{"formula": "Cd2AsCl", "sg": "No. 122", "xc": "DFT (r2SCAN)", "volume of the unit cell (16 atoms) [Å³]": 470.3, "volume per atom [Å³]": 29.39}
{"formula": "4Hb-tantalum(IV) sulfide", "xc": "rev-vdW-DF2", "volume of the unit cell (Z = 4) [Å³]": 227.8}
{"formula": "Ta4PtC4", "sg": "No. 87", "xc": "DFT-PBEsol", "volume of the unit cell [Å³]": 219.2, "number of formula units Z": 2, "volume per atom [Å³]": 12.18}
{"formula": "WMoSi4", "sg": "No. 12", "xc": "PET-MAD-S 1.6 (machine-learned potential)", "volume of the unit cell [Å³]": 159.7, "number of formula units Z": 2}